Calculated properties

Formula & Space group & Method & Result \\
\hline
In2Ta4O11 & R-3c & r²SCAN & unit-cell volume (hexagonal axes) 1286 Å³; number of formula units Z 6; volume per atom 12.61 Å³ \\
Sr$_4$IrAu & P4/mmm, No. 123 & r²SCAN & unit-cell volume (6 atoms) 203.1 Å³ \\
Ti$_5$Al$_2$ & C2/m, No. 12 & LDA & unit-cell volume (Z = 2) 219.5 Å³ \\
chalcopyrite AuInTe$_2$ & - & r2SCAN+rVV10 & unit-cell volume 524.6 Å³; number of atoms in the cell 16 \\
CaMg$_3$Te$_4$ & Pm$\bar{3}$m, No. 221 & optB88-vdW & unit-cell volume 229.9 Å³; number of atoms in the cell 8; volume per atom 28.74 Å³ \\
W$_2$N$_3$ & P$\bar{3}$1m, No. 162 & r²SCAN & unit-cell volume 226.8 Å³; number of atoms in the cell 20 \\
SrCaRu$_2$Ge$_2$ & P4mm, No. 99 & HSE06 & unit-cell volume 132.4 Å³; number of formula units Z 1; volume per atom 22.06 Å³ \\
Cs$_2$PbBr$_2$Cl$_4$ & I4/mmm, No. 139 & r2SCAN+rVV10 & unit-cell volume 585.5 Å³; number of atoms in the cell 18 \\
CaBiO2Cl & I4mm & r²SCAN & unit-cell volume (10 atoms) 186.8 Å³ \\
YV$_5$Co$_3$ & Pmma, No. 51 & r²SCAN & unit-cell volume 1038 Å³; number of atoms in the cell 72 \\
LaHf$_3$ & P$\bar{6}$m2, No. 187 & r²SCAN & unit-cell volume (4 atoms) 99.68 Å³ \\
AgCu$_3$Pt$_2$ & P3m1, No. 156 & SCAN & unit-cell volume 81.17 Å³; number of formula units Z 1; volume per atom 13.53 Å³ \\
CdMg$_2$ZnTe$_4$ & Pmm2, No. 25 & r²SCAN & unit-cell volume (8 atoms) 261.8 Å³ \\
Ag$_2$CuAl & Pmmm, No. 47 & LDA & unit-cell volume (Z = 1) 57.52 Å³; volume per atom 14.38 Å³ \\
SnGe$_3$Se$_3$Te & Amm2, No. 38 & SevenNet-l3i5 (machine-learned potential) & unit-cell volume (16 atoms) 414.0 Å³ \\
C$_{11}$H$_{15}$ClN$_2$O$_2$ & P2$_1$/m, No. 11 & r2SCAN+rVV10 & unit-cell volume 544.4 Å³; number of atoms in the cell 62 \\
IrCu$_2$Al$_3$ & Fmm2, No. 42 & MACE-MPA-0 (machine-learned potential) & unit-cell volume 336.1 Å³; number of formula units Z 4 \\
KSbSe$_2$ & P$\bar{1}$, No. 2 & PBE & unit-cell volume (Z = 4) 552.3 Å³ \\
C$_3$NH$_5$Br & P$\bar{1}$, No. 2 & HSE06+D3 & unit-cell volume (Z = 2) 216.1 Å³ \\
LiTiO2F & C2/m & r2SCAN+rVV10 & unit-cell volume (Z = 4) 209.8 Å³ \\
CdSnSe$_2$ & P4/mmm, No. 123 & PET-OMat-S (machine-learned potential) & unit-cell volume (4 atoms) 103.1 Å³ \\
HgFeO2 & P21/c & r2SCAN+U & unit-cell volume 253.4 Å³; number of atoms in the cell 16 \\
Cd3Bi2 & Pn-3m & PBE & unit-cell volume (10 atoms) 347.1 Å³ \\
NaCl-type ThS & - & revPBE & unit-cell volume (8 atoms) 189.0 Å³; volume per atom 23.62 Å³ \\